crystal & space group & method & unit cell volume (16 atoms) [Å³] \\
\hline
silver aluminum sulfide & Pna2$_1$ & MACE-MPA-0 (machine-learned potential) & 351.0 \\